First-principles data

Crystal; Space group; Method; Remark; Heat of formation [eV atom⁻¹]; observed
CuAu3Al2; Imma, no. 74; r2SCAN; -; -0.26; -
Au4CuGa; Cmmm; optB86b-vdW; doubtful: it includes the strain energy of another functional's geometry; -0.09; -
Sr4Ag4TeS3Br4; I4mm; LDA; doubtful: it includes the strain energy of another functional's geometry; -1.47; -
PtPbF6; R-3, no. 148; r2SCAN; -; -1.97; -
Al3GaSe6; Cm, no. 8; r2SCAN; -; -0.92; -
Pb2Nb2O3(SeO3)4; C2/c, no. 15; HSE06+D3; -; -1.47; -
rocksalt cesium hydride; -; LAK; -; -0.30; formation enthalpy = -13 kcal/mol, or -0.282 eV/atom
AcPSe; I4mm, no. 107; r2SCAN+rVV10; -; -1.77; -